Calculated properties

r2SCAN meta-GGA run on tetragonal InAg2SbSe4 (space group I-4m2) finished: energy above hull = 71 meV/atom, cohesive energy = 2.92 eV/atom, states at Fermi level = 0.24 per eV per atom, unenhanced Sommerfeld coefficient = 4.48 mJ/(mol K²), density = 6.90 g/cm³, formation energy with spin-orbit coupling = -0.314 eV/atom
PBEsol+DMFT run on rhombohedral NbBaP2 (space group R-3m) finished: electronic heat capacity coefficient γ = 8.636 mJ/(mol K²)
PBEsol+DMFT run on tetragonal AuPdSrSi2 (space group I-4m2) finished: electronic heat capacity coefficient γ = 4.780 mJ/(mol K²)
PBEsol+DMFT run on Zr3NbGa2C2 (space group P3m1), (11-20) surface, 4.9 Å film finished: electronic heat capacity coefficient γ = 11.360 mJ/(mol K²)
r2SCAN meta-GGA run on MoSI (space group F-43m) finished: vibrational entropy (50 K) = 9.6 J/(mol K), vibrational entropy (100 K) = 30.0 J/(mol K), vibrational entropy (200 K) = 64.8 J/(mol K), vibrational entropy (298 K) = 90.0 J/(mol K), vibrational entropy (600 K) = 139.2 J/(mol K), vibrational entropy (1000 K) = 176.7 J/(mol K)
PBEsol+DMFT run on trigonal Sn2CuCo (space group P-3m1) finished: electronic heat capacity coefficient γ = 7.576 mJ/(mol K²)
r2SCAN+rVV10 run on orthorhombic La2Te2S (space group Cmc2_1) finished: isochoric heat capacity (50 K) = 58.5 J/(mol K), isochoric heat capacity (100 K) = 95.0 J/(mol K), isochoric heat capacity (200 K) = 115.0 J/(mol K), isochoric heat capacity (298 K) = 120.0 J/(mol K), isochoric heat capacity (600 K) = 123.5 J/(mol K), isochoric heat capacity (1000 K) = 124.5 J/(mol K)
r2SCAN meta-GGA run on tetragonal Ni2YB2C (space group I4/mmm) finished: heat capacity at constant pressure at 300 K = 116.4 J/(mol K), specific heat at 300 K = 0.486 J/(g K), electrons part of heat capacity = 1.8 J/(mol K)
r2SCAN meta-GGA run on ErNi2B2 (space group C2/c) finished: energy above hull = 0.0 meV/atom, states at Fermi level = 0.45 per eV per atom, unenhanced Sommerfeld coefficient = 5.30 mJ/(mol K²), density = 8.65 g/cm³
PBEsol+DMFT run on LaCuCoP2 (space group I-4m2), (100) surface, 3.9 Å film finished: electronic heat capacity coefficient γ = 5.135 mJ/(mol K²)
r2SCAN meta-GGA run on tetragonal InPd14Nb (space group P4/mmm) finished: energy above hull = 41 meV/atom, cohesive energy = 4.40 eV/atom, states at Fermi level = 0.86 per eV per atom, unenhanced Sommerfeld coefficient = 32.3 mJ/(mol K²), density = 11.52 g/cm³
r2SCAN meta-GGA run on hexagonal Ga2SrBaSi2 (space group P6_3/mmc) finished: energy above hull = 1 meV/atom, cohesive energy = 3.70 eV/atom, states at Fermi level = 0.37 per eV per atom, unenhanced Sommerfeld coefficient = 5.22 mJ/(mol K²), density = 4.61 g/cm³
r2SCAN meta-GGA run on tetragonal Mg2YLa5 (space group I4/mmm) finished: energy above hull = 86 meV/atom, cohesive energy = 3.39 eV/atom, states at Fermi level = 1.22 per eV per atom, unenhanced Sommerfeld coefficient = 23.04 mJ/(mol K²), density = 5.10 g/cm³
r2SCAN meta-GGA run on orthorhombic GaCu5Pt2 (space group Pbam) finished: energy above hull = 0.0 meV/atom, cohesive energy = 4.49 eV/atom, states at Fermi level = 0.21 per eV per atom, unenhanced Sommerfeld coefficient = 4.08 mJ/(mol K²), density = 12.63 g/cm³, formation energy with spin-orbit coupling = -0.273 eV/atom
r2SCAN meta-GGA run on tetragonal Sn16Rh4Ba3 (space group I4/mmm) finished: energy above hull = 44 meV/atom, cohesive energy = 3.92 eV/atom, states at Fermi level = 0.45 per eV per atom, unenhanced Sommerfeld coefficient = 24.2 mJ/(mol K²), density = 7.21 g/cm³, formation energy with spin-orbit coupling = -0.441 eV/atom
r2SCAN+rVV10 run on amorphous B38C31N20H11 at 3.148 g/cm³ (remark: a learned potential made the glass; the glass is under strong stress) finished: vibrational entropy at 300 K = 0.509 k_B per atom, zero-point energy = 177 meV/atom